{"compound": "MgRh4CoGa2", "space_group": "#123", "system": "[001], [110] shear strain component = +3.6%", "method": "PBEsol+DMFT", "electronic specific-heat coefficient γ [mJ/(mol K²)]": 3.880}
{"compound": "SrNi2Si2N", "space_group": "#139", "method": "r2SCAN", "energy above the hull (EAH) [meV/atom]": 25, "cohesive energy [eV per atom]": 5.03, "Fermi-level density of states [per eV per atom]": 0.32, "Sommerfeld parameter γ from the bare DOS at E_F [mJ/(mol K²)]": 4.56, "density ρ [g/cm^3]": 5.27}
{"compound": "La2Pt4CuAs3", "space_group": "#115", "method": "r2SCAN", "energy above the hull (EAH) [meV/atom]": 76, "cohesive energy [eV per atom]": 5.27, "Fermi-level density of states [per eV per atom]": 0.43, "Sommerfeld parameter γ from the bare DOS at E_F [mJ/(mol K²)]": 10.2, "density ρ [g/cm^3]": 11.59, "heat of formation with spin-orbit effects included [eV per atom]": -0.940}
{"compound": "LiAcCu2Sb2", "space_group": "#164", "method": "r2SCAN", "energy above the hull (EAH) [meV/atom]": 31, "cohesive energy [eV per atom]": 3.67, "Fermi-level density of states [per eV per atom]": 0.07, "Sommerfeld parameter γ from the bare DOS at E_F [mJ/(mol K²)]": 1.02, "density ρ [g/cm^3]": 7.59, "heat of formation with spin-orbit effects included [eV per atom]": -0.667}
{"compound": "Ba4Pd3Ag", "space_group": "#25", "method": "r2SCAN", "energy above the hull (EAH) [meV/atom]": 5, "cohesive energy [eV per atom]": 3.42, "Fermi-level density of states [per eV per atom]": 0.42, "Sommerfeld parameter γ from the bare DOS at E_F [mJ/(mol K²)]": 8.00, "density ρ [g/cm^3]": 6.34}
{"compound": "SrRu2Ge2", "space_group": "Fddd", "method": "PBEsol+DMFT", "electronic specific-heat coefficient γ [mJ/(mol K²)]": 3.065}
{"compound": "Ba2CoZnN2", "space_group": "#47", "method": "PBEsol+DMFT", "electronic specific-heat coefficient γ [mJ/(mol K²)]": 104.16}
{"compound": "CoCu8", "space_group": "I4/mmm", "system": "(110) surface, 10.6 Å film", "method": "PBEsol+DMFT", "electronic specific-heat coefficient γ [mJ/(mol K²)]": 31.077}
{"compound": "ordered ScSb0.5As0.5", "space_group": "#166", "method": "PET-OMAD-S (machine-learned potential)", "wavenumber of the lowest-lying optical phonon at the Brillouin zone centre (negative if imaginary) [cm-1]": 140.7, "average linear thermal expansion coefficient at 300 K [ppm/°C]": 10.90, "basal-plane linear expansion coefficient α_⊥ at 300 K [ppm/°C]": 15.59, "linear expansion coefficient α_∥c at 300 K [ppm/°C]": 1.518, "Gruneisen gamma at 300 K": 1.421, "C_P(T = 300 K) [J/(mol K)]": 47.66}
{"compound": "Co4ZnGa3", "space_group": "#166", "method": "PBEsol+DMFT", "electronic specific-heat coefficient γ [mJ/(mol K²)]": 9.080}
{"compound": "Ag3In with Fe on 3 of 15 Ag sites", "method": "r2SCAN", "remark": "it fails the test of stability", "(V_compound − V_elements)/V_elements [%]": -5.70, "formation enthalpy ΔH_f [eV/atom]": 0.0676, "energy with respect to the most stable combination of other phases [eV/atom]": 0.11}
{"compound": "ZrRh6In5", "space_group": "#65", "method": "r2SCAN", "energy above the hull (EAH) [meV/atom]": 0.0, "cohesive energy [eV per atom]": 4.83, "Fermi-level density of states [per eV per atom]": 0.30, "Sommerfeld parameter γ from the bare DOS at E_F [mJ/(mol K²)]": 8.4, "density ρ [g/cm^3]": 10.69}